Computed values

| formula | symmetry | case | method | result |
|---|---|---|---|---|
| Ti4AuZnN2 | P-6m2, no. 187 | - | r2SCAN | calculated band gap with spin-orbit coupling 0.00 eV |
| Ba2Pd6PtSi | C2/m, no. 12 | - | r2SCAN | calculated band gap with spin-orbit coupling 0.00 eV |
| Na2AcOsO6 | P21/c, no. 14 | - | r2SCAN | calculated band gap with spin-orbit coupling 0.00 eV |
| Co2TaIn | Fm-3m, no. 225 | - | r2SCAN | calculated band gap with spin-orbit coupling 0.00 eV |
| BiSn2Te4 | Fdd2, no. 43 | - | HSE06 | calculated band gap with spin-orbit coupling 0.00 eV |
| Cu2Cd0.917Zn0.083GeSe4 | I-42m, no. 121 | substitutionally disordered alloy | HSE06 | calculated band gap with spin-orbit coupling 0.80 eV; calculated gap bowing -0.02 eV |
| YTa2N4 | Cmcm, no. 63 | - | HSE06 | calculated band gap with spin-orbit coupling 0.00 eV |
| Rh2HfGa | I4/mmm, no. 139 | - | r2SCAN | calculated band gap with spin-orbit coupling 0.00 eV |
| AgAuSe | C2/m, no. 12 | - | r2SCAN | calculated band gap with spin-orbit coupling 0.00 eV |
| MgZrPtAu | F-43m, no. 216 | - | r2SCAN | calculated band gap with spin-orbit coupling 0.00 eV |
| Cu2CdSi0.25Ge0.75S4 | Pmn21, no. 31 | substitutionally disordered alloy | HSE06 | calculated band gap with spin-orbit coupling 1.81 eV; calculated gap bowing 0.13 eV |
| Ba4Ir2O9 | P-3m1, no. 164 | - | r2SCAN | calculated band gap with spin-orbit coupling 0.00 eV |
| Sr2NiPt2 | Immm, no. 71 | - | r2SCAN | calculated band gap with spin-orbit coupling 0.00 eV |
| YFeSn2 | P-1, no. 2 | - | r2SCAN | calculated band gap with spin-orbit coupling 0.00 eV |
| Ni8Ga2Sb | C2/m, no. 12 | - | r2SCAN | calculated band gap with spin-orbit coupling 0.00 eV |
| BaMoxW1−xO4 (x = 0.1) | I41/a, no. 88 | substitutionally disordered alloy | HSE06 | calculated band gap with spin-orbit coupling 5.79 eV |